{"formula": "rhombohedral KNaSc₂O₄", "sg": "#166", "xc": "DFT (r2SCAN)", "conventional cell volume (hexagonal axes) [Å³]": 303.1, "number of formula units Z": 3, "volume per atom [Å³]": 12.63}
{"formula": "tetragonal CaMgF₄", "sg": "#123", "xc": "DFT (r2SCAN)", "cell volume V (Z = 1) [Å³]": 70.02}
{"formula": "trigonal In₃Ga₃As₄Sb₂", "sg": "#156", "xc": "DFT (r2SCAN)", "volume of the conventional unit cell (12 atoms) [Å³]": 332.6}
{"formula": "BaAuH", "sg": "P4/nmm", "xc": "r2SCAN+rVV10", "volume of the unit cell [Å³]": 141.5, "number of formula units Z": 2}
{"formula": "YTiWIr2", "sg": "I-4m2", "xc": "MS-B86bl", "cell volume (Z = 2) [Å³]": 192.1}
{"formula": "tetragonal Zr₂RuZn", "sg": "#123", "xc": "DFT (PBEsol)", "conventional cell volume (Z = 1) [Å³]": 69.60}
{"formula": "monoclinic Sb₂Se₂Te", "sg": "#8", "xc": "PET-OMat-S+D3(BJ) (machine-learned potential)", "unit cell volume (10 atoms) [Å³]": 280.1}
{"formula": "BaAl2TiO6", "sg": "P4/mmm", "xc": "DFT (PBEsol)", "cell volume V [Å³]": 102.8, "number of formula units Z": 1}